| compound | symmetry | system | functional | remark | result |
|---|---|---|---|---|---|
| orthorhombic Ga2Se3 | - | CB electrons | HSE06 + spin-orbit coupling | - | Seebeck coefficient at 900 K and a carrier concentration of 1e+18 cm⁻³ -445 uV/K; Seebeck coefficient at 900 K and a carrier concentration of 1e+19 cm⁻³ -260 uV/K; Seebeck coefficient at 900 K and a carrier concentration of 1e+20 cm⁻³ -151 uV/K |
| monoclinic Sn2Mg3Ba | C2/m, #12 | CB electrons | HSE06 + spin-orbit coupling | - | Seebeck coefficient at 900 K and a carrier concentration of 1e+18 cm⁻³ 20 uV/K; Seebeck coefficient at 900 K and a carrier concentration of 1e+19 cm⁻³ 19 uV/K; Seebeck coefficient at 900 K and a carrier concentration of 1e+20 cm⁻³ 17 uV/K; Seebeck coefficient at 900 K and a carrier concentration of 1e+21 cm⁻³ -11 uV/K |
| antiperovskite SnCa3O | - | CB electrons | r2SCAN + spin-orbit coupling | The undoped crystal's own electrons and holes change the coefficient by 10 μV/K or more up to 10¹⁸ per cm³ at 300 K, up to 10¹⁹ at 600 K and up to 10²⁰ at 900 K, and the second set's often at heavier doping and lower temperature too. Those values hang on the gap, and on giving electrons and holes the same relaxation time. r2SCAN usually makes a gap too narrow. HSE06 gives these bands a gap of 0.23 eV | Seebeck coefficient at 900 K and a carrier concentration of 1e+18 cm⁻³ -4 uV/K; Seebeck coefficient at 900 K and a carrier concentration of 1e+19 cm⁻³ -56 uV/K; Seebeck coefficient at 900 K and a carrier concentration of 1e+20 cm⁻³ -130 uV/K |
| tetragonal ReLiO2F4 | P-421m, #113 | CB electrons | r2SCAN + spin-orbit coupling | The electrons are so heavy that they may hop rather than move in bands, which the calculation assumes | Seebeck coefficient at 900 K and a carrier concentration of 1e+18 cm⁻³ -875 uV/K; Seebeck coefficient at 900 K and a carrier concentration of 1e+19 cm⁻³ -676 uV/K; Seebeck coefficient at 900 K and a carrier concentration of 1e+20 cm⁻³ -478 uV/K; Seebeck coefficient at 900 K and a carrier concentration of 1e+21 cm⁻³ -277 uV/K |
| BiSbF8 | P21/m | electrons | HSE06 + spin-orbit coupling | - | Seebeck coefficient at 900 K and a carrier concentration of 1e+18 cm⁻³ -640 uV/K; Seebeck coefficient at 900 K and a carrier concentration of 1e+19 cm⁻³ -442 uV/K; Seebeck coefficient at 900 K and a carrier concentration of 1e+20 cm⁻³ -250 uV/K; Seebeck coefficient at 900 K and a carrier concentration of 1e+21 cm⁻³ -92 uV/K |
| Sc2SeS2 | Immm | holes | r2SCAN + spin-orbit coupling | - | Seebeck coefficient at 900 K and a carrier concentration of 1e+18 cm⁻³ 694 uV/K; Seebeck coefficient at 900 K and a carrier concentration of 1e+19 cm⁻³ 497 uV/K; Seebeck coefficient at 900 K and a carrier concentration of 1e+20 cm⁻³ 307 uV/K; Seebeck coefficient at 900 K and a carrier concentration of 1e+21 cm⁻³ 145 uV/K |
| CdZrF6 | Fm-3m | holes | HSE06 + spin-orbit coupling | - | Seebeck coefficient at 900 K and a carrier concentration of 1e+18 cm⁻³ 832 uV/K; Seebeck coefficient at 900 K and a carrier concentration of 1e+19 cm⁻³ 633 uV/K; Seebeck coefficient at 900 K and a carrier concentration of 1e+20 cm⁻³ 434 uV/K; Seebeck coefficient at 900 K and a carrier concentration of 1e+21 cm⁻³ 235 uV/K |
| orthorhombic CdHgS2 | Pmn21, #31 | CB electrons | HSE06 + spin-orbit coupling | - | Seebeck coefficient at 900 K and a carrier concentration of 1e+18 cm⁻³ -377 uV/K; Seebeck coefficient at 900 K and a carrier concentration of 1e+19 cm⁻³ -192 uV/K; Seebeck coefficient at 900 K and a carrier concentration of 1e+20 cm⁻³ -67 uV/K |
| orthorhombic YNH15B3 | Cmc21, #36 | hole transport | r2SCAN + spin-orbit coupling | - | Seebeck coefficient at 900 K and a carrier concentration of 1e+18 cm⁻³ 808 uV/K; Seebeck coefficient at 900 K and a carrier concentration of 1e+19 cm⁻³ 610 uV/K; Seebeck coefficient at 900 K and a carrier concentration of 1e+20 cm⁻³ 412 uV/K; Seebeck coefficient at 900 K and a carrier concentration of 1e+21 cm⁻³ 219 uV/K |
| orthorhombic Na2BO3H | Pnma, #62 | CB electrons | HSE06 + spin-orbit coupling | - | Seebeck coefficient at 900 K and a carrier concentration of 1e+18 cm⁻³ -554 uV/K; Seebeck coefficient at 900 K and a carrier concentration of 1e+19 cm⁻³ -357 uV/K; Seebeck coefficient at 900 K and a carrier concentration of 1e+20 cm⁻³ -172 uV/K |
| orthorhombic PtNa2O3 | Fddd, #70 | hole transport | r2SCAN + spin-orbit coupling | - | Seebeck coefficient at 900 K and a carrier concentration of 1e+18 cm⁻³ 825 uV/K; Seebeck coefficient at 900 K and a carrier concentration of 1e+19 cm⁻³ 626 uV/K; Seebeck coefficient at 900 K and a carrier concentration of 1e+20 cm⁻³ 428 uV/K; Seebeck coefficient at 900 K and a carrier concentration of 1e+21 cm⁻³ 230 uV/K |
| trigonal Zn2Sr2O2TeSe | P3m1, #156 | hole transport | HSE06 + spin-orbit coupling | - | Seebeck coefficient at 900 K and a carrier concentration of 1e+18 cm⁻³ 520 uV/K; Seebeck coefficient at 900 K and a carrier concentration of 1e+19 cm⁻³ 322 uV/K; Seebeck coefficient at 900 K and a carrier concentration of 1e+20 cm⁻³ 132 uV/K |